r2SCAN+rVV10 run on film of Pm-3m NbIr3(110) on P6_3/mmc InSe(0001) finished: shortest interatomic distance across the interface = 2.46 Å, interface dipole potential step ΔV = 0.14 eV